HSE06 fit to orders gives KFeP2O7 (P21/c, No. 14) (transition: Néel) a Curie-Weiss temperature from HSE06 energy mapping of -42 K.